SrAgBi [P6̄m2, no. 187] | HSE06 | unit cell volume (Z = 1) 94.17 Å³ | volume per atom 31.39 Å³
Pd3Pb2S2 [R-3m] | PBEsol | unit cell volume (hexagonal axes, Z = 3) 422.5 Å³ | volume per atom 20.12 Å³
YCuOS [R3̄m, no. 166] | r2SCAN | cell volume V (hexagonal axes) 369.1 Å³ | number of formula units Z 6
InGaTe₃ [Cc, no. 9] | r²SCAN+rVV10 | cell volume V (Z = 4) 671.0 Å³
BaYAg₂ [P4/mmm, no. 123] | r²SCAN+SOC | unit cell volume 112.9 Å³ | number of atoms in the cell 4 | volume per atom 28.24 Å³
Ni₂Co₂O₅ [C2/m, no. 12] | r²SCAN+U | volume of the unit cell 168.3 Å³ | number of formula units Z 2
Mg₃Ru₅PdSn₃ [Imm2, no. 44] | r2SCAN | unit cell volume 375.4 Å³ | number of formula units Z 2
Ta₂W₂Mo [C2/m, no. 12] | vdW-DF-C09 | cell volume V (Z = 2) 163.8 Å³ | volume per atom 16.38 Å³
ZrTaGe₂ [Immm, no. 71] | PET-MAD-S 1.6 (machine-learned potential) | unit cell volume 142.9 Å³ | number of formula units Z 2 | volume per atom 17.87 Å³
MgZnTe₂ [R3m, no. 160] | PBE | cell volume (hexagonal axes) 394.6 Å³ | number of formula units Z 3
Ca₂SnVO₆ [P2₁/c, no. 14] | r²SCAN+U | cell volume V (20 atoms) 232.0 Å³
ordered W₀.₇₅Mo₀.₂₅ [Pm3̄m, no. 221] | EAM (force field) | unit cell volume (4 atoms) 69.80 Å³
LiCu [Pm3̄m, no. 221] | LAK | volume of the unit cell 25.91 Å³ | number of formula units Z 1
In₂Al₂P₃Sb [Cm, no. 8] | GAM | volume of the unit cell (16 atoms) 407.3 Å³ | volume per atom 25.46 Å³
ScTeI [Pmmn] | rev-vdW-DF2 | conventional cell volume (6 atoms) 199.4 Å³
KCu4AsS4 [P21] | vdW-DF2 (remark: it relaxed far from the starting structure) | volume of the unit cell 454.2 Å³ | number of formula units Z 2 | volume per atom 22.71 Å³